Crystal  Symmetry  Method  Result
rhombohedral NaTlF4  R-3m  PBE  cell volume V (hexagonal axes, Z = 3) 260.8 Å³; volume per atom 14.49 Å³
trigonal W2RuCo2Si4  P3m1  PBEsol  cell volume V 128.6 Å³; number of formula units Z 1
monoclinic Pb2HfF8  C2/m  r2SCAN  cell volume V 372.7 Å³; number of formula units Z 2; volume per atom 16.94 Å³
rhombohedral HfTiBN  R3m  PET-MAD-S 1.6 (machine-learned potential)  cell volume V (hexagonal axes) 139.8 Å³; number of formula units Z 3
orthorhombic SrCaBi3  Pnna  r²SCAN+rVV10  cell volume V 664.2 Å³; number of atoms in the cell 20
MgZn2S3  P3m1  LDA  cell volume V (Z = 1) 120.7 Å³
orthorhombic CeTc4P2  Cmmm  PBE  cell volume V (14 atoms) 222.9 Å³
Cd3SeTe2  P63mc  Stillinger-Weber (force field)  cell volume V (Z = 2) 381.5 Å³; volume per atom 31.79 Å³
trigonal NaInRuH6  P312  optB88-vdW  cell volume V 101.4 Å³; number of atoms in the cell 9
cubic LiPd2Zn  Fm-3m  PBEsol  cell volume V (Z = 4) 210.2 Å³
rhombohedral GaHf2O4  R-3m  r2SCAN  cell volume V (hexagonal axes) 332.8 Å³; number of atoms in the cell 21; volume per atom 15.85 Å³
tetragonal scheelite BiVO4  I41/a  r2SCAN  cell volume V (24 atoms) 304.8 Å³
monoclinic ordered Ga0.25Al0.75N  Pm  PET-OMAD-S (machine-learned potential)  cell volume V 171.1 Å³; number of atoms in the cell 16; volume per atom 10.70 Å³
rhombohedral BiSbTe2S  R3m  optB86b-vdW  cell volume V (hexagonal axes, 15 atoms) 459.6 Å³
rhombohedral In4AlSb5  R3m  r2SCAN  cell volume V (hexagonal axes) 1020 Å³; number of formula units Z 3; volume per atom 34.01 Å³
Fe3Ni  P42/mmc  r2SCAN  cell volume V 185.6 Å³; number of atoms in the cell 16
orthorhombic AuCu2Zn  Pmm2  r2SCAN  cell volume V (Z = 1) 54.20 Å³
hexagonal La2O2S  P-3m1  MACE-MPA-0 (machine-learned potential)  cell volume V (5 atoms) 99.53 Å³; volume per atom 19.91 Å³
PbHf3C2Ge2  Cmm2  PBE  cell volume V (16 atoms) 356.2 Å³
cubic Zr4Co3Ni  Im-3m  r2SCAN  cell volume V (16 atoms) 263.5 Å³
rhombohedral GaAlAsSb  R3m  PBE  cell volume V (hexagonal axes) 320.7 Å³; number of formula units Z 3
gamma-MgAgSb  -  r2SCAN  cell volume V 295.2 Å³; number of atoms in the cell 12
Al5InAs6  P-31m  r2SCAN  cell volume V (12 atoms) 228.0 Å³
orthorhombic Pb2CGe  Pmn21  r2SCAN  cell volume V (8 atoms) 197.4 Å³; volume per atom 24.68 Å³